Crystal  Symmetry  System  Theory  Valence band maximum below the vacuum level [eV]
silver gold phosphide AgAuP$_3$  C2/m, monoclinic  (010) surface, terminated by half a plane of Ag over 2 P, from the bulk band edges  r2SCAN meta-GGA  3.51
sarcopside-type Ni3(PO4)2  P21/c  (100) surface  r²SCAN+U  8.12